DFT results

r2SCAN gives Ta4Re2GeB (P4/mmm) a conventional cell volume (8 atoms) of 123.4 Å³.

HSE03 predicts that Ti6InBi (No. 187) has a unit cell volume (8 atoms) of 144.8 Å³ and a volume per atom of 18.10 Å³.

HSE06 gives Sr2OTe (P4/nmm) a unit cell volume of 218.0 Å³ and a number of formula units Z of 2.

r²SCANh predicts that Mg2BiN (R-3m) has a cell volume V (hexagonal axes) of 209.4 Å³ and a number of formula units Z of 3.

r²SCAN+rVV10 gives Tl2ZnGeSe4 (No. 121) a volume of the unit cell of 412.6 Å³ and a number of atoms in the cell of 16.

TM predicts that SrNi2SiGe (No. 107) has a unit-cell volume (10 atoms) of 166.8 Å³.

PBEsol predicts that Mg2CdZnS4 (No. 8) has a cell volume V of 355.4 Å³ and a number of formula units Z of 2.

GFN1-xTB (tight binding) predicts that Al5P2As2Sb (Imm2) has a unit cell volume of 443.0 Å³ and a number of formula units Z of 2.

HSEsol gives LaCuSe2 (No. 14) a conventional cell volume of 361.4 Å³ and a number of formula units Z of 4.

MS0 gives IrAlO4 (No. 65) a unit cell volume (12 atoms) of 118.3 Å³.

r²SCAN+U predicts that SrEuNbVO6 (No. 1) has a unit cell volume of 123.8 Å³ and a number of formula units Z of 1.

AM05 gives calcite-type VBO3 a cell volume V (hexagonal axes) of 264.3 Å³, a number of formula units Z of 6 and a volume per atom of 8.810 Å³.

MACE-MPA-0 (machine-learned potential) gives Nb4Mo (No. 87) a cell volume V (10 atoms) of 176.4 Å³.

r2SCAN predicts that CrNi6Rh2 (No. 12) has a unit cell volume of 208.8 Å³ and a number of atoms in the cell of 18.

WC predicts that Ba3Ca (Fm-3m) has a conventional cell volume of 791.5 Å³ and a number of formula units Z of 4.

r²SCAN+rVV10 predicts that W2Pb2S5Se3 (No. 156) has a unit cell volume of 268.1 Å³ and a number of formula units Z of 1.